DFT results

r2SCAN run on thallium osmium fluoride Tl6OsF12 (No. 2) finished: J_s = 0.063 T
r2SCAN+U run on NaMn(SO4)2 (No. 2) finished: J_s = 0.32 T